Simulation summary

wurtzite MgS [P63mc] was studied in HSE06+D3, where its volume of the unit cell (Z = 2) equals 87.28 Å³.

Within SevenNet-0 (machine-learned potential), Sc3RhGaAl2SnGe [Pm, no. 6] is found to have a volume of the unit cell (Z = 1) of 167.2 Å³.

Co3NiSi4 [R3, no. 146] was studied in GFN1-xTB (tight binding), where its volume of the unit cell (hexagonal axes) equals 280.5 Å³ and its number of formula units Z equals 3.

Within PBEsol, MgZnO2 [Pmmn, no. 59] is found to have a volume of the unit cell of 76.38 Å³ and a number of formula units Z of 2.

Within PBEsol, Pb3Se2S [Cmcm, no. 63] is found to have a volume of the unit cell (24 atoms) of 667.7 Å³.

SbP [R3m] was studied in r²SCAN, where its volume of the unit cell (hexagonal axes, Z = 3) equals 142.4 Å³.

Within HSE06+D3(BJ), ZnI2 (zinc(II) iodide) [R-3m, no. 166] is found to have a volume of the unit cell (hexagonal axes, Z = 6) of 545.7 Å³.

Within PBEsol, Na2LaBiSeS3 [Pm, no. 6] is found to have a volume of the unit cell of 198.9 Å³ and a number of formula units Z of 1.

Within r²SCAN, TaMo7N8 [P3m1, no. 156] is found to have a volume of the unit cell of 162.2 Å³, a number of formula units Z of 1 and a volume per atom of 10.14 Å³.

Ag2In [Cmcm] was studied in HSE06, where its volume of the unit cell (Z = 4) equals 230.9 Å³ and its volume per atom equals 19.24 Å³.

Within LDA, WSeTe [P-3m1] is found to have a volume of the unit cell of 129.6 Å³ and a number of atoms in the cell of 6.

Ga3AlSb4 [Pm, no. 6] was studied in PBEsol, where its volume of the unit cell (8 atoms) equals 229.9 Å³.

Within PBE, D022 niobium trialuminide is found to have a volume of the unit cell (Z = 2) of 128.3 Å³.

Within GFN1-xTB (tight binding), TaSi3C4 [R3m, no. 160] is found to have a volume of the unit cell (hexagonal axes) of 285.6 Å³ and a number of atoms in the cell of 24.

Cd4CCl4 [I4/mmm, no. 139] was studied in PET-OMAD-S (machine-learned potential), where its volume of the unit cell equals 334.4 Å³, its number of formula units Z equals 2 and its volume per atom equals 18.58 Å³.

FeCo3 [Fm-3m, no. 225] was studied in r²SCAN, where its volume of the unit cell (Z = 4) equals 178.6 Å³.